formula & symmetry & functional & result \\
\hline
SnHfS2Se2 & P3m1 & r²SCAN+rVV10 & unit cell volume 292.5 Å³; number of atoms in the cell 12 \\
Sr2TiZrO6 & P4/mmm & PBE+U & unit cell volume (10 atoms) 134.6 Å³; volume per atom 13.46 Å³ \\
LuTaRu$_{4}$Sn$_{2}$ & R$\bar{3}$m & DFT-r2SCAN & unit cell volume (hexagonal axes, 24 atoms) 394.6 Å³ \\
Cd$_{3}$HgSb$_{4}$As$_{4}$ & R3m & DFT-r2SCAN & unit cell volume (hexagonal axes, 36 atoms) 922.2 Å³ \\
La$_{2}$PdO$_{2}$ & I4/mmm & DFT-PBEsol & unit cell volume 198.8 Å³; number of atoms in the cell 10; volume per atom 19.88 Å³ \\
Ba$_{3}$SnO & P6$_{3}$/m & DFT-HSE06 & unit cell volume (10 atoms) 332.1 Å³ \\
PbGa4Ge3Sb4O24 & Pmm2 & DFT-r2SCAN & unit cell volume 382.7 Å³; number of formula units Z 1 \\
Ca$_{4}$Ga$_{2}$Si$_{5}$ & P2/m & DFT-r2SCAN & unit cell volume (11 atoms) 240.5 Å³ \\